Computed values

Crystal & Space group & Case & Method & Remark & Result \\
\hline
CoSnF₆ & R3̄, no. 148 & - & PBEsol+DMFT & - & highest long-lived on-site d-electron moment in the paramagnetic (PM) phase 2.922 μB; largest instantaneous d-shell moment m_inst 2.936 μB \\
AgCu2S2O10 & C2/m & at 7.5 GPa & PBEsol+DMFT & - & highest long-lived on-site d-electron moment in the paramagnetic (PM) phase 0.913 μB; largest instantaneous d-shell moment m_inst 0.994 μB \\
MnAlGe & I4mm, no. 107 & - & PBEsol+DMFT & - & highest long-lived on-site d-electron moment in the paramagnetic (PM) phase 0.130 μB; largest instantaneous d-shell moment m_inst 1.836 μB \\
IrMn₃Ag₂ & Pm, no. 6 & -3% biaxial (001) strain at constant perpendicular cell length & PBEsol+DMFT & - & highest long-lived on-site d-electron moment in the paramagnetic (PM) phase 3.527 μB; largest instantaneous d-shell moment m_inst 3.687 μB \\
VSn₂NbS₈ & P2/m, no. 10 & selenium-for-sulfur substitution (site 2 of 4), 1/16 substitution & PBEsol+DMFT & - & highest long-lived on-site d-electron moment in the paramagnetic (PM) phase 1.794 μB; largest instantaneous d-shell moment m_inst 2.302 μB \\
NbMnRu₂ & P4/mmm, no. 123 & - & PBEsol+DMFT & - & highest long-lived on-site d-electron moment in the paramagnetic (PM) phase 3.579 μB; largest instantaneous d-shell moment m_inst 3.753 μB \\
LaCoGe₃ & I4mm, no. 107 & - & PBEsol+DMFT & - & highest long-lived on-site d-electron moment in the paramagnetic (PM) phase 0.070 μB; largest instantaneous d-shell moment m_inst 1.360 μB; effective mass enhancement 1.129 \\
PdV₂S₆ & C2/m, no. 12 & - & PBEsol+DMFT & - & highest long-lived on-site d-electron moment in the paramagnetic (PM) phase 0.506 μB; largest instantaneous d-shell moment m_inst 1.839 μB; effective mass enhancement 1.459 \\
LaCo & P63/mmc & - & PBEsol+DMFT & - & highest long-lived on-site d-electron moment in the paramagnetic (PM) phase 0.437 μB; largest instantaneous d-shell moment m_inst 1.472 μB; effective mass enhancement 1.774 \\
Cu₂MnGeS₄ & I4̄, no. 82 & - & PBEsol+DMFT & - & highest long-lived on-site d-electron moment in the paramagnetic (PM) phase 4.735 μB; largest instantaneous d-shell moment m_inst 4.764 μB \\
Co₂Ni₂CuRu₂ & Pm, no. 6 & - & PBEsol+DMFT & - & highest long-lived on-site d-electron moment in the paramagnetic (PM) phase 1.031 μB; largest instantaneous d-shell moment m_inst 1.697 μB; effective mass enhancement 2.002 \\
CsMnOSe & P4/nmm, no. 129 & - & PBEsol+DMFT & not the ground state & highest long-lived on-site d-electron moment in the paramagnetic (PM) phase 4.557 μB; largest instantaneous d-shell moment m_inst 4.615 μB \\
TiP & Fm3̄m, no. 225 & using the ScP cell parameters & PBEsol+DMFT & - & highest long-lived on-site d-electron moment in the paramagnetic (PM) phase 0.237 μB; largest instantaneous d-shell moment m_inst 1.612 μB; effective mass enhancement 1.285 \\
CrPb₂ & I4/mmm, no. 139 & - & PBEsol+DMFT & not the ground state & highest long-lived on-site d-electron moment in the paramagnetic (PM) phase 4.415 μB; largest instantaneous d-shell moment m_inst 4.491 μB \\
RhNiP & P31m, no. 157 & sulfur-for-phosphorus substitution (3-fold site), 1/9 substitution & PBEsol+DMFT & - & highest long-lived on-site d-electron moment in the paramagnetic (PM) phase 0.040 μB; largest instantaneous d-shell moment m_inst 1.192 μB \\
Nb₂NiAl₈ & P4/mmm, no. 123 & - & PBEsol+DMFT & - & highest long-lived on-site d-electron moment in the paramagnetic (PM) phase 0.162 μB; largest instantaneous d-shell moment m_inst 1.720 μB; effective mass enhancement 1.078 \\
La₆Ni₄N₆Sb₃P & Amm2, no. 38 & - & PBEsol+DMFT & - & highest long-lived on-site d-electron moment in the paramagnetic (PM) phase 0.019 μB; largest instantaneous d-shell moment m_inst 0.685 μB; effective mass enhancement 1.013 \\
TiSi₂C₃ & P3m1, no. 156 & - & PBEsol+DMFT & - & highest long-lived on-site d-electron moment in the paramagnetic (PM) phase 0.029 μB; largest instantaneous d-shell moment m_inst 1.463 μB \\
TiNi₃Al₅ & Imm2, no. 44 & - & PBEsol+DMFT & - & highest long-lived on-site d-electron moment in the paramagnetic (PM) phase 0.174 μB; largest instantaneous d-shell moment m_inst 1.620 μB; effective mass enhancement 1.113 \\
MoIr2Co & I4/mmm & - & PBEsol+DMFT & - & highest long-lived on-site d-electron moment in the paramagnetic (PM) phase 0.592 μB; largest instantaneous d-shell moment m_inst 1.748 μB \\
Hf₂VS₂Se₄ & Cm, no. 8 & ε_biax = -1% in the (001) plane & PBEsol+DMFT & - & highest long-lived on-site d-electron moment in the paramagnetic (PM) phase 1.156 μB; largest instantaneous d-shell moment m_inst 2.009 μB; effective mass enhancement 1.911 \\
Hf₂ZrFe₉ & R3̄m, no. 166 & niobium-for-zirconium substitution, 1/4 substitution & PBEsol+DMFT & - & highest long-lived on-site d-electron moment in the paramagnetic (PM) phase 1.314 μB; largest instantaneous d-shell moment m_inst 2.162 μB \\
Mo₂P₃ & P6̄m2, no. 187 & - & PBEsol+DMFT & - & highest long-lived on-site d-electron moment in the paramagnetic (PM) phase 0.054 μB; largest instantaneous d-shell moment m_inst 1.727 μB; effective mass enhancement 1.081 \\
Zr2PdAuGa2 & P3m1 & P3m1 order with 50% unlike pairs & PBEsol+DMFT & - & highest long-lived on-site d-electron moment in the paramagnetic (PM) phase 0.017 μB; largest instantaneous d-shell moment m_inst 0.827 μB; effective mass enhancement 1.004 \\